Simulation summary

compound	space group	theory	E_hull [meV/atom]	crystal binding energy relative to isolated atoms [eV atom⁻¹]	electronic DOS g(EF) [per eV per atom]	Sommerfeld parameter γ from the bare DOS at EF [mJ/(mol K²)]	density [g/cc]	formation energy with SOC [eV atom⁻¹]
Ca₂Ir₅InB₂	P4/mbm	r2SCAN meta-GGA	70	5.99	0.25	5.9	13.25	-0.507
PdPtGe₂	Pmc2₁	r2SCAN meta-GGA	13	4.83	0.26	2.44	11.38	-0.432